DFT results

According to PBEsol, Cd2SnPbPSb3 (P1) has a cell volume V of 259.3 Å³, a number of atoms in the cell of 8 and a volume per atom of 32.41 Å³.

According to r2SCAN, Co3Sn2Si (P6/mmm) has a cell volume V of 92.46 Å³ and a number of atoms in the cell of 6.

At the PBEsol level, W2N (R-3m) shows a cell volume V (hexagonal axes) of 107.2 Å³ and a number of atoms in the cell of 9.

According to r2SCAN, Cs2RbSn3I9 (P-3m1) has a cell volume V of 720.9 Å³, a number of formula units Z of 1 and a volume per atom of 48.06 Å³.